Compound	Symmetry	Theory	Result
titanium diselenide (TiSe2)	P63mc, No. 186	rev-vdW-DF2	unit cell volume 131.5 Å³; number of atoms in the cell 6
Al3N7Sc3Y	R3m, No. 160	DFT-LDA	unit cell volume (hexagonal axes) 424.7 Å³; number of formula units Z 3
Hf2O6PbSn	P4/mmm, No. 123	MACE-MPA-0 (machine-learned potential)	unit cell volume (Z = 1) 143.0 Å³
CdSe2Zn	R3m, No. 160	r2SCAN meta-GGA	unit cell volume (hexagonal axes) 306.9 Å³; number of formula units Z 3
Cs2CuLiO28Ta8Y4	P2, No. 3	HSE06 hybrid DFT	unit cell volume (44 atoms) 629.2 Å³
AsSc2	P4/nmm, No. 129	DFT (PBE)	unit cell volume (Z = 2) 120.1 Å³
CsRuSe2	C2/c, No. 15	r2SCAN+rVV10	unit cell volume (Z = 4) 496.0 Å³
AlGaIn4Sc6	I4/mmm, No. 139	HSE06 hybrid DFT	unit cell volume 509.2 Å³; number of atoms in the cell 24
cubic inverse perovskite Ca3GeO	-	r2SCAN meta-GGA	unit cell volume 104.1 Å³; number of formula units Z 1
CsGaSe4Zn2	I222, No. 23	r2SCAN+D3(BJ)-ATM	unit cell volume (16 atoms) 482.1 Å³; volume per atom 30.13 Å³
Al2SbAs	R-3m	PET-OMat-S (machine-learned potential)	unit cell volume (hexagonal axes, 24 atoms) 663.1 Å³; volume per atom 27.63 Å³
MoO9W2	Cmmm, No. 65	PET-OMAD-S (machine-learned potential)	unit cell volume (24 atoms) 360.3 Å³